r²SCAN predicts that α-BaCaAlF₇ (temp. 300 K) has a cutoff frequency for 50% of the phonon heat transport of 47 cm⁻¹ and a cutoff frequency for 90% of the phonon heat transport of 177 cm⁻¹.
r2SCAN+rVV10 gives barium strontium magnesium sulfide (BaSrMgS₃) in No. 62 (temp. 600 K) a cutoff frequency for 50% of the phonon heat transport of 41 cm⁻¹ and a cutoff frequency for 90% of the phonon heat transport of 157 cm⁻¹.
r²SCAN predicts that scandium tungsten nitride (ScWN₃) in No. 11 (temp. 300 K) has a cutoff frequency for 50% of the phonon heat transport of 61 cm⁻¹ and a cutoff frequency for 90% of the phonon heat transport of 170 cm⁻¹.
r²SCAN gives Li2Ag2TiS4 in I-42m (at 300 K) a cutoff frequency for 50% of the phonon heat transport of 23 cm⁻¹ and a cutoff frequency for 90% of the phonon heat transport of 94 cm⁻¹.
r2SCAN+rVV10 gives kesterite Cu₂ZnGeTe₄ (temp. 300 K) a cutoff frequency for 50% of the phonon heat transport of 33 cm⁻¹ and a cutoff frequency for 90% of the phonon heat transport of 74 cm⁻¹.
r²SCAN gives rubidium lithium zinc oxide (RbLiZn₂O₃) in No. 136 (temp. 300 K) a cutoff frequency for 50% of the phonon heat transport of 50 cm⁻¹ and a cutoff frequency for 90% of the phonon heat transport of 137 cm⁻¹.
r²SCAN gives HfFeRhAl in F-43m (at 300 K) a cutoff frequency for 50% of the phonon heat transport of 67 cm⁻¹ and a cutoff frequency for 90% of the phonon heat transport of 137 cm⁻¹.
r2SCAN+U predicts that manganese hafnium oxide (MnHfO₃) in No. 148 (temp. 600 K) has a cutoff frequency for 50% of the phonon heat transport of 52 cm⁻¹ and a cutoff frequency for 90% of the phonon heat transport of 179 cm⁻¹.
r2SCAN+rVV10 predicts that InSbS₃ in No. 62 (temp. 300 K) has a cutoff frequency for 50% of the phonon heat transport of 40 cm⁻¹ and a cutoff frequency for 90% of the phonon heat transport of 117 cm⁻¹.
r²SCAN gives strontium nickel zirconium sulfide (Sr₂Ni₂ZrS₅) in No. 12 (temp. 300 K) a cutoff frequency for 50% of the phonon heat transport of 53 cm⁻¹ and a cutoff frequency for 90% of the phonon heat transport of 115 cm⁻¹.
r2SCAN+rVV10 gives defect chalcopyrite CdIn2Te4 in I-4 (at 300 K) a cutoff frequency for 50% of the phonon heat transport of 26 cm⁻¹ and a cutoff frequency for 90% of the phonon heat transport of 49 cm⁻¹.
r2SCAN+rVV10 predicts that Rh₂Te₂IBr in No. 8 (temp. 300 K) has a cutoff frequency for 50% of the phonon heat transport of 46 cm⁻¹ and a cutoff frequency for 90% of the phonon heat transport of 78 cm⁻¹.
r2SCAN+U predicts that II-Ni₄Nb₂O₉ (temp. 600 K) has a cutoff frequency for 50% of the phonon heat transport of 66 cm⁻¹ and a cutoff frequency for 90% of the phonon heat transport of 158 cm⁻¹.
r²SCAN gives MgSiP₂ in No. 33 (temp. 300 K) a cutoff frequency for 50% of the phonon heat transport of 65 cm⁻¹ and a cutoff frequency for 90% of the phonon heat transport of 171 cm⁻¹.
r²SCAN predicts that Nd2Ta2O7Cl2 in C2/m (at 600 K) has a cutoff frequency for 50% of the phonon heat transport of 69 cm⁻¹ and a cutoff frequency for 90% of the phonon heat transport of 287 cm⁻¹.
r²SCAN gives BaSrCaSeO₆ in No. 216 (temp. 300 K) a cutoff frequency for 50% of the phonon heat transport of 93 cm⁻¹ and a cutoff frequency for 90% of the phonon heat transport of 462 cm⁻¹.